Within r²SCAN, Na2ReO3 (P63/mcm) (at 300 K) is found to have a 50% quantile of the κL-weighted phonon frequency distribution for a 100 nm grain size of 59 1/cm and a 90% quantile of the κL-weighted phonon frequency distribution for a 100 nm grain size of 744 1/cm. Within PBEsol, tetragonal Ti8MoWIr6 (No. 139) is found to have a volume per atom of 14.8 Å³ per atom. BeAl2O4 (Pnma) was studied in r²SCAN, where its energy separation ΔE to the next valence band equals 0.10 eV. Within PBEsol, a (100)-cut slab of ScPd7Ge2 (thickness ≈ 8 Å, indices referred to the ordered cell, Cu substituted for the outermost Pd) (remark: doubtful: the cells may differ in a second way, such as a distortion that only some of them made, so their differences needn't come from the stated change) is found to have a vacuum work function of 4.39 eV. Within r²SCAN, orthorhombic Ca2ZrS4 (No. 55) is found to have a heat of formation of -2.16 eV/atom. Within r²SCAN, TaVMn2Fe2Ge2 (P-4m2) is found to have a Fe 3d orbital occupancy per atom of 6.8, a mean energy of the filled iron 3d states measured from the Fermi level of -2.87 eV, a Ge 4s orbital occupancy per atom of 1.4, a mean energy of the filled germanium 4s states measured from the Fermi level of -10.10 eV, a Ge 4p orbital occupancy per atom of 3.3 and a mean energy of the filled germanium 4p states measured from the Fermi level of -4.31 eV. cubic SrLaNi4 (No. 216) was studied in LDA, where its electronic density of states near the Fermi level (within about 0.2 eV) equals 0.696 states/eV per atom. orthorhombic Na2SeO4 (No. 70) was studied in r²SCAN+rVV10, where its shear modulus equals 23 GPa and its E equals 60 GPa. Within r²SCAN, tetragonal K2MnFCl4 (No. 123) is found to have a net spin moment of 0.50 μB/atom. orthorhombic Fe5Si (No. 65) was studied in PBEsol+DMFT, where its largest lasting magnetic moment of any d shell in the paramagnetic regime equals 1.957 μ_B and its instantaneous d-shell moment (maximum over sites) equals 2.392 μ_B. Within r²SCAN+rVV10 with HSE06 band edges, a S-on-Hg antisite defect in monoclinic HgCd2S3 (No. 9) (in the growth environment that most promotes this defect) (remark: further charges may be stable) is found to have a defect formation energy with EF halfway between the VBM and CBM of 2.02 eV. Bi3Sb (R3m) was studied in r²SCAN+rVV10, where its interband imaginary permittivity ε″ at 3 eV equals 8.5 and its interband imaginary permittivity ε″ at 5 eV equals 3.2. Within r²SCAN+U shifted to the HSE06 gap, Ba4CoTi2O10 (Cmce) is found to have a refractive index na at 589 nm of 2.14, a nb(589 nm) of 2.22 and an index of refraction for c-polarized light (589 nm) of 2.23. monoclinic SrMg3Al (No. 11) was studied in r²SCAN, where its mean Sr Bader volume equals 24.3 Å^3, its mean Mg Bader volume equals 19.1 Å^3 and its mean Al Bader volume equals 55.0 Å^3. Within PBEsol + spin-orbit coupling, cubic YPt4Au (No. 216) is found to have an electron–phonon coupling constant λ of 0.73, a share of the total EPC constant due to the three lowest-frequency phonon branches of 53 %, a superconducting transition temperature of 1.9 K, a superconducting Tc from anisotropic theory of 2.0 K, a critical temperature Tc estimated with McMillan's equation of 2.2 K and a superconducting transition temperature from the Allen–Dynes formula of 2.3 K. Within r²SCAN+rVV10, monoclinic In4Sn2Bi5 (No. 12) is found to have a ρ × λ (worst axis) of 21.3 ×10⁻¹⁶ Ω m².